Computed values

Q: What does r2SCAN with HSE06 band edges give for a missing Al atom in Al2GaN3 [Cm] (2a site (0.39, 0, 0.28), most favorable growth conditions for the defect)?
A: The E_form at the VBM (q = +2) is 6.14 eV, the E_form at the VBM (q = +1) is 7.32 eV, the E_form at the VBM (q = -2) is 11.32 eV and the E_form at the VBM (q = -3) is 14.23 eV.

Q: What does DD-RSH-CAM give for a missing S atom in Al2Ag2Se3S [C2]?
A: The (2+/0) level relative to the valence band maximum is 1.25 eV, the (2+/0) level's depth below the conduction band minimum is 1.87 eV, the (0/−) level relative to the valence band maximum is 2.64 eV and the (0/−) level's depth below the conduction band minimum is 0.49 eV.

Task: estimate the DFT (r2SCAN) result for SnBa2N2 [Cmce].
Answer: Ba 5d PDOS at E_F (states/eV/Ba atom) 0.029, Sn 5s PDOS at E_F (states/eV/Sn atom) 0.019, Sn 5p PDOS at E_F (states/eV/Sn atom) 0.065 and N 2p PDOS at E_F (states/eV/N atom) 0.083

Q: What does DFT (r2SCAN) give for AlFeSm3S7 [P6_3]?
A: The Pugh ratio (K/G) is 2.09, the longitudinal sound velocity is 4.68 km/s, the sound velocity v_T (shear mode) is 2.53 km/s, the mean sound velocity v_m is 2.82 km/s, the T_Debye is 303 K and the minimum lattice thermal conductivity κ_min is 0.70 W m⁻¹ K⁻¹.

Task: estimate the Boltzmann equation in PBEsol result for chalcopyrite cadmium silicon phosphide (temperature: 300, grain: 20).
Answer: PBEsol-BTE ⟨κ_lat⟩ at room temperature 11.96 W m⁻¹ K⁻¹, PBEsol Boltzmann-transport lattice thermal conductivity κ_l along the lowest-κ direction at room temperature 11.15 W m⁻¹ K⁻¹, max/min anisotropy ratio of κ_lat at room temperature from Boltzmann transport calculations using the PBEsol functional 1.11, average phonon linewidth-to-frequency ratio at room temperature from the Boltzmann transport equation with PBEsol 0.90 %, κ_C/(κ_P + κ_C) at room temperature (PBEsol phonon BTE) 0.83 % and average lattice thermal conductivity for a grain size of 20 nm at room temperature (BTE, PBEsol) 1.95 W m⁻¹ K⁻¹
When it is measured, the thermal conductivity is 13.6 W/(m K) (chalcopyrite, single crystal).

Task: estimate the r2SCAN with HSE06 band edges result for an interstitial H atom in Mo10Ag6O33 [P-1] (chemical potential limit: equilibrium with host decomposition phases) (remark: further charges may be stable).
Answer: defect formation energy E^f for a mid-gap Fermi level 0.22 eV

Task: estimate the DFT (r2SCAN) result for the (105) W5B2S surface [I4/mcm] (remark: perhaps lowered by a distortion).
Answer: γ_surf 1.5 J m⁻²

Task: estimate the r2SCAN+rVV10 result for ZnCdGe2As4 [I-4].
Answer: ρ_calc 5.48 g/cm³, E_compound − E_competing phases 10 meV atom⁻¹ and atomisation energy per atom 3.09 eV per atom

Q: What does r2SCAN+rVV10 give for AgLi2Br3 [Imm2]?
A: The silver 4d occupation number per atom is 9.9, the barycentre of the filled part of the Ag 4d band referenced to the valence band edge E_v is -1.85 eV, the bromine 4p occupation number per atom is 5.7 and the barycentre of the filled part of the Br 4p band referenced to the valence band edge E_v is -2.17 eV.

Q: What does DFT (r2SCAN) give for Ba5Si2N6 [P212121]?
A: The maximum squared thickness-shear coupling factor is 3.2 %, the maximum e_31,f is 0.60 C m⁻² and the highest piezoelectric harvester figure of merit is 1.9 GPa.

Task: estimate the r2SCAN+rVV10 result for K2La2USe6 [C2/m].
Answer: potassium 3p occupation number per atom 6.0, barycentre of the filled part of the K 3p band referenced to the valence band edge E_v -13.74 eV, lanthanum 5d occupation number per atom 1.7, lanthanum 4f occupation number per atom 0.2, barycentre of the filled part of the La 4f band referenced to the valence band edge E_v -1.55 eV and uranium 6d occupation number per atom 2.3

Task: estimate the DFT (r2SCAN) result for InZnNb4C2 [P-6m2].
Answer: shear modulus of elasticity 104 GPa, Young's modulus of elasticity 258 GPa, Poisson's ratio (μ) 0.25, ρ_calc 7.87 g/cm³, bulk modulus (K) 169 GPa and universal elastic anisotropy index 0.07

Q: What does hybrid DFT (HSE06) give for C at the P position neighboring Zn at the In position in indium phosphide?
A: The binding energy (C_P⁻ + Zn_In⁻ + h⁺ ⇌ (C_P–Zn_In)⁻, > 0 is attractive) is -0.12 eV and the binding energy (C_P⁻ + Zn_In⁻ ⇌ (C_P–Zn_In)²⁻, > 0 is attractive) is -0.56 eV.

Task: estimate the RPBE result for Gd3Ga5O12 garnet.
Answer: lattice parameter along the a axis 12.629 angstrom
Measurements on it find a = 12.377 Å.

Task: estimate the r2SCAN+SOC result for holes in In2AgPSe2 [I-4m2] (remark: The undoped crystal's own electrons and holes change the coefficient by 10 μV/K or more up to 10¹⁹ per cm³ at 600 K and up to 10¹⁹ at 900 K, and the second set's often at heavier doping and lower temperature too. Those values, of which some even have their sign reversed, hang on the gap, and on giving electrons and holes the same relaxation time. r2SCAN usually makes a gap too narrow. HSE06 gives these bands a gap of 0.81 eV).
Answer: (S²σ/τ)_max at room temperature subject to abs(S) ≥ 100 μV/K 11 ×10¹⁰ W/(m K² s)

Q: What does DFT (r2SCAN) give for a missing O atom neighboring a missing Si atom in zirconium silicate [I4_1/amd] (remark: v_O–v_Si can rearrange into a lower defect)?
A: The metastable (0/−) level relative to the valence band maximum is 1.52 eV and the metastable (−/2−) level relative to the valence band maximum is 1.45 eV.

Q: What does DFT (r2SCAN) give for Cr3V3B8 [Pmm2]?
A: The shear modulus of elasticity is 241 GPa, the Young's modulus of elasticity is 560 GPa, the Poisson's ratio (μ) is 0.16, the ρ_calc is 5.73 g/cm³, the bulk modulus (K) is 272 GPa and the universal elastic anisotropy index is 0.12.

Q: What does DFT (r2SCAN) give for Cu2BiPrO2S2 [P4mm]?
A: The electron DOS mass m_de is 0.35 m0, the effective density of states for electrons at room temperature is 5.1e+18 cm⁻³, the energy of the next conduction band above the lowest one is 1.48 eV, the effective mass of holes is 2.5 m0, the hole density-of-states effective mass is 6.4 m0 and the VB effective density of states at room temperature is 4.1e+20 cm⁻³.

Q: What does DFT (r2SCAN) give for Pt2V2S6TeSe [Cm]?
A: The net magnetization is 0.2 μB per atom.

Q: What does DFT (r2SCAN) give for Rh2CoAl2 [I4/mmm]?
A: The net magnetization is 0.6 μB per atom.

Task: estimate the HSE06+D3(BJ) result for a sheet of TaZrHf2Se8 [Pm] (1L nanosheet).
Answer: calculated electronic band gap 0.0 eV

Q: What does DFT (r2SCAN) give for CuPt2Mo [Pmmm]?
A: The net magnetization is 0.0 μB per atom.

Q: What does r2SCAN+rVV10 give for La4GeBiS2 [P2/m]?
A: The shear modulus of elasticity is 38.0 GPa, the Young's modulus of elasticity is 95.9 GPa, the Poisson's ratio (μ) is 0.26, the ρ_calc is 6.35 g/cm³, the bulk modulus (K) is 66.7 GPa and the universal elastic anisotropy index is 1.2.

Q: What does DFT (r2SCAN) give for MgGa5 [Cm]?
A: The bare intraband plasma frequency ħω_p is 8.90 eV, the smallest principal value of unscreened ħω_p is 8.65 eV, the energy of the lowest plasmon mode is 13.56 eV, the −ε_1/ε_2 at 633 nm is 1.8, the percentage of solar radiation absorbed by an opaque slab is 11 % and the visible light transmittance of a 10 nm film is 9 %.